Computed values

| Crystal | Symmetry | Method | Result |
|---|---|---|---|
| AlInSSe2 | P6_1 | r²SCAN | cell volume (30 atoms) 774.6 Å³ |
| AuPSr | P-6m2 | MS-PBEl | cell volume (3 atoms) 70.75 Å³ |
| AlC2Ti5 | P-6m2 | r²SCAN | cell volume (8 atoms) 112.2 Å³ |
| BaO4S | I4_1/amd | r²SCAN | cell volume (Z = 4) 346.1 Å³ |
| phenacite-type Ge3N4 | - | GGA-PBEsol | cell volume (Z = 2) 173.0 Å³ |
| Al4GeO10Si | Amm2 | r²SCAN | cell volume 304.8 Å³; number of formula units Z 2 |
| Ag3Br6Lu | R3 | PBEsol+D3 | cell volume (hexagonal axes) 791.4 Å³; number of atoms in the cell 30 |
| HfNbS6Sn | P-31c | rev-vdW-DF2 | cell volume 394.3 Å³; number of formula units Z 2 |